Computed values

YScNiCu (space group F-43m) by DFT (r2SCAN) => energy above hull 70 meV/atom, cohesive energy 4.46 eV/atom, states at Fermi level 0.72 per eV per atom, unenhanced Sommerfeld coefficient 6.84 mJ/(mol K²), density 5.87 g/cm³
LaRuGa3 (space group I4mm) by PBEsol+DMFT => electronic heat capacity coefficient γ 7.680 mJ/(mol K²)
ScHf2Zn (space group I4/mmm) by DFT (r2SCAN) => energy above hull 68 meV/atom, cohesive energy 4.69 eV/atom, states at Fermi level 0.81 per eV per atom, unenhanced Sommerfeld coefficient 7.64 mJ/(mol K²), density 9.49 g/cm³, formation energy with spin-orbit coupling -0.137 eV/atom
TaMo (space group Fd-3m) by PBEsol+DMFT => electronic heat capacity coefficient γ 3.660 mJ/(mol K²)
HfIr3Zn2 (space group Cmmm) by DFT (r2SCAN) => energy above hull 23 meV/atom, cohesive energy 5.74 eV/atom, states at Fermi level 0.19 per eV per atom, unenhanced Sommerfeld coefficient 2.64 mJ/(mol K²), density 16.62 g/cm³, formation energy with spin-orbit coupling -0.609 eV/atom
RhAsS (space group P213) by DFT (r2SCAN) => vibrational entropy (50 K) 2.7 J/(mol K), vibrational entropy (100 K) 15.3 J/(mol K), vibrational entropy (200 K) 46.2 J/(mol K), vibrational entropy (298 K) 70.8 J/(mol K), vibrational entropy (600 K) 119.7 J/(mol K), vibrational entropy (1000 K) 157.2 J/(mol K)
NiHfTe2 (space group Cmce) by r²SCAN+rVV10 => energy above hull 77 meV/atom, cohesive energy 4.88 eV/atom, states at Fermi level 0.17 per eV per atom, unenhanced Sommerfeld coefficient 1.64 mJ/(mol K²), density 8.39 g/cm³, formation energy with spin-orbit coupling -0.729 eV/atom
NiAs-type ScTe (space group P63/mmc) by DFT (PBEsol) => entropy at 298.15 K 74.50 J/(mol K)